Computed values

Formula; Symmetry; System; Functional; Remark; Result; lab value
K3TiNb2O9; P-3m1; neutral V_K center (site 1 of 2), 30-atom cell, from the pure elements; HSE; doubtful: it includes the strain energy of another functional's geometry; defect formation enthalpy ΔH_f 5.35 eV; -
KLi3Fe(C2O4)3; C2/c; -; r²SCAN+U; -; bulk modulus B_0 38 GPa; -
UOTe; P4/nmm; -; r²SCAN; -; "shear modulus G 43.6 GPa; elastic modulus (E) 106 GPa; Poisson ratio 0.22; crystallographic density D_x 10.2 g cm⁻³; B 44.2 GPa; elastic anisotropy (universal index) 4.0"; density = 10.55 g/cm³ (tetragonal)
YCuTe2(100) surface; P2/m; -; band alignment (HSE06, as a correction to r²SCAN+rVV10); -; "min(CBO, VBO) vs. Si (HSE06) -0.23 eV; HSE06 valence band offset E_v(Si) − E_v(material) for the most stable surface -0.21 eV; CBO vs Si (HSE06, most stable facet) -0.23 eV"; -